1. Cu₂MgSnTe₄ [I4̄2m]: HSE06 + spin-orbit coupling thermopower S (undoped, a direction, 600 K) -204 uV/K, thermopower S (undoped, a direction, 900 K) -112 uV/K, intrinsic c-axis thermopower at 600 K -59 uV/K, intrinsic c-axis thermopower at 900 K 55 uV/K
2. SrRh2Bi2 [P21/m]: r²SCAN average Bader volume of Sr 19.8 Å^3, average Bader volume of Rh 23.5 Å^3, average Bader volume of Bi 27.1 Å^3
3. LiIn4AlS8 [F-43m]: r²SCAN volume per atom 21.6 Å³/atom
4. NiCu [Cm]: r²SCAN Ni 3d PDOS at EF (states/eV/Ni atom) 1.23, Cu 3d PDOS at EF (states/eV/Cu atom) 0.15
5. Ti₃V₃Pt₂ [R32]: r²SCAN avg. Bader charge (Ti) 1.16 e, avg. Bader charge (V) 0.53 e, avg. Bader charge (Pt) -2.53 e
6. Cs5P2Br2 [Cmce]: r2SCAN+rVV10 E_above_hull 20 meV atom⁻¹, cohesive energy Ec 2.74 eV atom⁻¹, density ρ 4.05 g/cc
7. Zr₄VSe₈ [C2/m]: r²SCAN avg. Bader charge (Zr) 1.90 e, avg. Bader charge (V) 1.24 e, avg. Bader charge (Se) -1.11 e
8. SrZrO₃ [Pnma], Zr-on-Sr antisite defect: DD-RSH-CAM (remark: further charges may be stable) zero-phonon line (ZPL) for hole capture at q = +1 5.77 eV, Franck–Condon shift for hole capture at charge +1 1.46 eV, mean phonon energy of the q → q + 1 hole-capture transition with q = +1 63 meV, crossing-point barrier for nonradiative multiphonon hole capture by the center in charge state +1 3.17 eV, peak photon energy emitted if hole capture by the +1 charge state is radiative 4.31 eV, FWHM at room temperature of the luminescence from hole capture by a centre of charge +1 0.78 eV
9. ordered InP₀.₄Sb₀.₆ [Imm2]: r2SCAN+D4 (remark: doubtful: it includes the strain energy of another functional's geometry) ΔHf -0.25 eV atom⁻¹
10. amorphous O₇₁.₄₃Ta₂₈.₅₇, Fe in an interstitial position, site-averaged: HSE (remark: this method missed its lab check; a learned potential made the glass) vertical CTL (+3 → +2) vs. VBM 3.23 eV, E_CBM − ε_vert(+3→+2) 1.66 eV, vertical CTL (+2 → +3) vs. VBM 0.53 eV, E_CBM − ε_vert(+2→+3) 4.35 eV, vertical CTL (+1 → +2) vs. VBM 2.96 eV, E_CBM − ε_vert(+1→+2) 1.94 eV
11. Ca₂MoO₄ [Pbca]: r2SCAN+U and HSE06 highest infrared-active longitudinal optical mode frequency 720 cm-1
12. Fe₂Ni₅ [C2/c]: r²SCAN μ0M 1.46 T, spin polarization at the Fermi level -67 %
13. MgHfPtZn(110) surface [F4̄3m], 4.5 Å thick layer: r2SCAN+D3(BJ)+SOC (remark: doubtful: it includes the strain energy of another functional's geometry) E_surf 1.76 J/m²
14. Tl₃AsBr₆ [P2₁/c]: r2SCAN+rVV10 Vzz(As) -0.69 ×10²¹ V/m², ηQ(As) 0.48, As NQCC (absolute value) 5.16 MHz, highest As NQR frequency 2.67 MHz
15. Ta2Al3Ti2 [R-3m]: r²SCAN volume per atom 16.4 Å³/atom
16. C₁₂H₈AgN₅Se₃ [C2]: r2SCAN+D3(BJ) calculated band gap 0.68 eV
17. Sr₂SnSe₃ [Immm]: HSE06 + spin-orbit coupling intrinsic σ/τ at 900 K 0.00055 ×10¹⁸ per Ω m s
18. C₉H₁₁AlO₂S [P1̄]: r2SCAN+rVV10 bulk modulus B 10 GPa
19. Rb2Ba2NpO6 [C2/m]: HSE calculated band gap 4.14 eV
20. C9H11Cd2NO13 [P-1]: r2SCAN+rVV10 E_above_hull 102 meV atom⁻¹, cohesive energy Ec 4.80 eV atom⁻¹, density ρ 2.78 g/cc
21. BaSr₂Pt [Cmcm]: r2SCAN+rVV10 DOS at EF with SOC 0.53 per eV per atom
22. Eu₃PbN [Pm3̄m]: r2SCAN+rVV10 optical absorption per unit volume of a small spherical particle in water between 400 and 700 nm 13 μm²/μm³, optical absorption per unit volume of a small spherical particle in water between 700 and 1350 nm 4.8 μm²/μm³
23. CdMoO₂(PO₄) [P2₁/c]: HSE magnitude of the largest Mo magnetic moment within atomic spheres 0.43 μB
24. BeCdSi₂P₄ [I4̄]: r²SCAN isochoric specific heat capacity (298 K) 0.535 J g⁻¹ K⁻¹